Task: estimate the r2SCAN result for FeNi2Au (#139).
Answer: states at the Fermi level per eV per atom of its element (Fe 3d) 0.44, states at the Fermi level per eV per atom of its element (Ni 3d) 0.51 and states at the Fermi level per eV per atom of its element (Au 5d) 0.13

Q: What does r2SCAN give for Ta4Nb2C3As3 (#15)?
A: The states at the Fermi level per eV per atom of its element (Ta 5d) is 0.42, the states at the Fermi level per eV per atom of its element (Nb 4d) is 0.54, the states at the Fermi level per eV per atom of its element (C 2p) is 0.074, the states at the Fermi level per eV per atom of its element (As 4s) is 0.014 and the states at the Fermi level per eV per atom of its element (As 4p) is 0.15.